Calculated properties

Calculations on orthorhombic AgLaO₃ (space group Ama2, orthorhombic) with optB88-vdW (remark: doubtful) yield an electron effective mass of 2.57 m_e.
With r2SCAN+rVV10, we obtain for orthorhombic Bi₃NdO₄Br₄ (space group Amm2, orthorhombic) an electron effective mass of 0.32 m_e.
With r²SCAN, we obtain for orthorhombic CrGdON (space group Pca2₁, orthorhombic) an electron effective mass of 1.80 m_e.
With r2SCAN+rVV10, we obtain for tetragonal LaTl₅Cl₈ (space group I4̄, tetragonal) an electron effective mass of 1.70 m_e.
With SCAN+rVV10, we obtain for monoclinic Pt₂ZrS₅Se (space group Cm, monoclinic) (remark: doubtful) an electron effective mass of 0.70 m_e.
Calculations on tetragonal VCu₂KO₄ (space group I4̄2m, tetragonal) with r2SCAN+rVV10 yield an electron effective mass of 1.01 m_e.
With HSE06 with spin-orbit coupling where it matters, we obtain for rhombohedral BiSbTe₂S (space group R3m, rhombohedral) an electron effective mass of 0.19 m_e.
With r²SCAN, we obtain for monoclinic AuNaS₃ (space group C2/c, monoclinic) an electron effective mass of 0.59 m_e.
With optB86b-vdW, we obtain for monoclinic ordered In₀.₅Ga₀.₅Br₃ (space group C2, monoclinic) an electron effective mass of 0.37 m_e.
Calculations on trigonal Rb₆Te₂SeS (space group P3, trigonal) with GGA-PBEsol (remark: doubtful) yield an electron effective mass of 0.43 m_e.
With r²SCAN, we obtain for orthorhombic Ga₆Ba₅O₁₄ (space group Cmc2₁, orthorhombic) an electron effective mass of 0.39 m_e.
Calculations on tetragonal MoRb₂OCl₅ (space group I4mm, tetragonal) (+1% isotropic strain within the (110) plane) with r²SCAN (remark: doubtful) yield an electron effective mass of 2.05 m_e.
Calculations on SnZnSe2 (space group Cm) with BEEF-vdW yield an electron effective mass of 0.74 m_e.
With r2SCAN+U, we obtain for tetragonal TaCrScO₆ (space group P4₂nm, tetragonal) an electron effective mass of 5.50 m_e.
Calculations on Pa2SeCl8 (space group C2/m) with r2SCAN+rVV10 yield an electron effective mass of 17.00 m_e.
Calculations on triclinic C₆H₄FNO₂ (space group P1, triclinic) (at a pressure of 2 GPa) with HSE06+D3(BJ) yield an electron effective mass of 1.96 m_e.